Calculated properties

ScAlO2Cl2 in Pmm2 was studied in r2SCAN+D3(BJ), where its atomic volume equals 16.5 A^3/atom.